First-principles data

When Al2Zr5N3 in R-3m is calculated with r²SCAN, the unit cell volume (hexagonal axes) is 464.7 Å³, the number of formula units Z is 3 and the volume per atom is 15.49 Å³.

When CaAuAg in Imm2 is calculated with PET-OMAD-S (machine-learned potential), the volume of the conventional unit cell (12 atoms) is 262.1 Å³.

When Fe4CoNi2 in R-3m is calculated with r²SCAN, the cell volume V (hexagonal axes, Z = 3) is 239.8 Å³.

When vacancy-ordered double perovskite Rb2PdCl6 in Fm-3m is calculated with SevenNet-l3i5+D3(BJ) (machine-learned potential), the cell volume is 971.3 Å³, the number of formula units Z is 4 and the volume per atom is 26.98 Å³.